Formula	Symmetry	Functional	Result
Be2Ge2AsP3	Pm	GGA-PBE	volume of the conventional unit cell 148.2 Å³; number of formula units Z 1; volume per atom 18.53 Å³
ScTiCo2Be18Si4	I4/mcm	GGA-PBEsol	cell volume V (104 atoms) 995.3 Å³